Computed values

According to r2SCAN, YRh2 on GaSb(110) has an interface energy of 0.12 J m⁻².
At the r2SCAN level, Ba2Ag4Sn3As (space group #115) shows a volume of 26.2 Å^3/atom.
According to HSE06+D3, HgGaCl4 (space group P-1) (at 2 GPa) has a volume of 25.2 Å^3/atom.
At the r2SCAN+U level, TbMn2O5 (space group #55) shows a C11 of 211 GPa, a C12 of 112 GPa, a C13 of 123 GPa, a C22 of 373 GPa, a C23 of 122 GPa and a C33 of 366 GPa.
According to r2SCAN+rVV10, CsFe2S3 (space group #63) has a C11 of 35.4 GPa, a C12 of 15.0 GPa, a C13 of 17.1 GPa, a C22 of 21.7 GPa, a C23 of 7.4 GPa and a C33 of 79.9 GPa.
At the r2SCAN with HSE06 band edges level, the point defect V(Ca) in Ca2PdO4 (space group #55) (in equilibrium with the host's decomposition products) shows a defect formation energy at mid-gap of 2.69 eV.
At the r2SCAN level, MnGa2Se2S2 (space group #1) (T/K = 600) shows a κL,a of 3.3 W/m·K, a b-axis lattice thermal conductivity of 3.3 W/m·K and a κ_lat (c axis) of 4.5 W/m·K.
At the r2SCAN+rVV10 level, Ni11Ge2Se4 (space group #115) (remark: the magnetic order is undecided) shows a net spin moment of 0.00 μ_B/atom.
At the r2SCAN level, Sr7Pd4O15 (space group Pc) shows a formation energy per atom of -1.99 eV atom⁻¹.
At the optB88-vdW level, Ba2MgCdAu4Zn4 (space group #12) shows a D(E) averaged from about 0.4 eV below to about 0.4 eV above EF of 0.449 states/eV per atom.
According to LDA, Li2BaSe2 (space group #139) (lattice fixed to that of Li2BaTe2) has a theoretical minimum direct band gap of 1.854 eV.
At the r2SCAN level, ZnMo2O7 (space group #4) shows a r2SCAN gap without SOC of 3.66 eV.
At the r2SCAN level, LaScGa (space group P4/nmm) shows a Ga 4s electron count per atom (filled states) of 1.2, an EF-referenced center of mass of the occupied Ga 4s partial DOS of -6.11 eV, a Ga 4p electron count per atom (filled states) of 2.6 and an EF-referenced center of mass of the occupied Ga 4p partial DOS of -1.42 eV.
At the r2SCAN+SOC level, Ag2GeTeO6 (space group R3) (remark: The undoped crystal's own electrons and holes change the coefficient by 10 μV/K or more up to 10¹⁸ per cm³ at 600 K and up to 10¹⁹ at 900 K, and the second set's often at heavier doping and lower temperature too. Those values, of which some even have their sign reversed, hang on the gap, and on giving electrons and holes the same relaxation time. r2SCAN usually makes a gap too narrow. HSE06 gives these bands a gap of 1.97 eV) shows an intrinsic σ/τ along the a axis at 600 K of 0.0058 ×10¹⁸ per Ω m s, an intrinsic σ/τ along the a axis at 900 K of 0.13 ×10¹⁸ per Ω m s, an intrinsic c-axis conductivity per unit relaxation time (σc/τ) at T = 600 K of 0.0061 ×10¹⁸ per Ω m s and an intrinsic c-axis conductivity per unit relaxation time (σc/τ) at T = 900 K of 0.14 ×10¹⁸ per Ω m s.
According to r2SCAN, CdZnSi2P4 (space group I-4) has a static εr of 11.8.
According to r2SCAN, Mg3Ag2Zn2P4 (space group P-3m1) has an Ag-site Vzz of 17.8 ×10²¹ V/m², an Ag quadrupolar asymmetry parameter ηQ of 0.00, a Zn-site Vzz of -0.57 ×10²¹ V/m², a Zn quadrupolar asymmetry parameter ηQ of 0.00, an unsigned quadrupole coupling constant (QCC) of Zn of 1.68 MHz and a highest ν_NQR(Zn) of 0.503 MHz.